DFT results

1. monoclinic Sc2Pd2Ga [No. 15]: r2SCAN meta-GGA energy above hull (E_hull) 50 meV/atom, cohesive energy of the solid 4.67 eV atom⁻¹, D(E_F) 0.61 per eV per atom, bare Sommerfeld coefficient 7.15 mJ/(mol K²), density ρ 6.94 g/cm³
2. tetragonal Rh4Zn3Sn [No. 123]: a learned potential, harmonic, on a structure that the potential relaxed and DFT didn't ω_upper/ω_lower of the lowest phonon gap (MLIP, 1 if none) 1, ZPE (MLIP) 31.4 meV/atom, vibrational entropy at 298 K by a learned potential 256.8 J/(mol K)
3. rhombohedral Ta2RuAl3 [No. 166]: PBEsol+DMFT linear specific heat coefficient γ 11.448 mJ/(mol K²)
4. Pt3In2 [P63/mmc]: r2SCAN meta-GGA S_vib(50 K) 31.0 J/(mol K), S_vib(100 K) 85.5 J/(mol K), S_vib(200 K) 161.5 J/(mol K), S_vib(298 K) 209.0 J/(mol K), S_vib(600 K) 294.5 J/(mol K), S_vib(1000 K) 358.0 J/(mol K)
5. orthorhombic HfRuVN3 [No. 44], lattice parameters set to HfTiVN3 values: PBEsol+DMFT linear specific heat coefficient γ 42.570 mJ/(mol K²)
6. cubic ZrZn22 [No. 227]: r2SCAN meta-GGA energy above hull (E_hull) 7 meV/atom, cohesive energy of the solid 1.73 eV atom⁻¹, D(E_F) 0.15 per eV per atom, bare Sommerfeld coefficient 8.3 mJ/(mol K²), density ρ 7.54 g/cm³
7. trigonal CoCuW2P4 [No. 164]: PBEsol+DMFT linear specific heat coefficient γ 8.472 mJ/(mol K²)
8. hexagonal Zr6RhBi2 [No. 189]: r2SCAN meta-GGA energy above hull (E_hull) 0.0 meV/atom, cohesive energy of the solid 5.43 eV atom⁻¹, D(E_F) 0.61 per eV per atom, bare Sommerfeld coefficient 13.05 mJ/(mol K²), density ρ 8.73 g/cm³, formation enthalpy with spin-orbit coupling -0.502 eV atom⁻¹
9. kawazulite (Bi2Te2Se): r2SCAN+rVV10 S_vib(50 K) 51.0 J/(mol K), S_vib(100 K) 115.5 J/(mol K), S_vib(200 K) 195.0 J/(mol K), S_vib(298 K) 243.5 J/(mol K), S_vib(600 K) 330.0 J/(mol K), S_vib(1000 K) 393.5 J/(mol K)
10. orthorhombic HfMn4Ge6 [No. 42]: r2SCAN meta-GGA energy above hull (E_hull) 260 meV/atom, cohesive energy of the solid 3.86 eV atom⁻¹, D(E_F) 0.56 per eV per atom, bare Sommerfeld coefficient 14.6 mJ/(mol K²), density ρ 7.94 g/cm³, formation enthalpy with spin-orbit coupling 0.004 eV atom⁻¹
11. La2Ni2SbP [P-6m2]: r2SCAN meta-GGA energy above hull (E_hull) 77 meV/atom, cohesive energy of the solid 4.92 eV atom⁻¹, D(E_F) 0.45 per eV per atom, bare Sommerfeld coefficient 6.42 mJ/(mol K²), density ρ 7.01 g/cm³, formation enthalpy with spin-orbit coupling -1.073 eV atom⁻¹
12. TiPd2SiGe [I4mm]: PBEsol+DMFT linear specific heat coefficient γ 8.340 mJ/(mol K²)
13. perovskite DyGaO3: r2SCAN meta-GGA C_v(50 K) 14.5 J/(mol K), C_v(100 K) 39.5 J/(mol K), C_v(200 K) 78.0 J/(mol K), C_v(298 K) 97.5 J/(mol K), C_v(600 K) 116.5 J/(mol K), C_v(1000 K) 121.5 J/(mol K)
14. MoPtSe3Te [Cm], at 1.5 GPa: PBEsol+DMFT linear specific heat coefficient γ 11.082 mJ/(mol K²)
15. orthorhombic ZrTaAs [No. 62]: r2SCAN meta-GGA energy above hull (E_hull) 0.0 meV/atom, cohesive energy of the solid 6.40 eV atom⁻¹, D(E_F) 0.45 per eV per atom, bare Sommerfeld coefficient 3.15 mJ/(mol K²), density ρ 10.59 g/cm³, formation enthalpy with spin-orbit coupling -0.897 eV atom⁻¹
16. Ti4Nb2Ge3N3 [C2/c]: r2SCAN meta-GGA energy above hull (E_hull) 125 meV/atom, cohesive energy of the solid 5.92 eV atom⁻¹, D(E_F) 0.48 per eV per atom, bare Sommerfeld coefficient 13.4 mJ/(mol K²), density ρ 6.65 g/cm³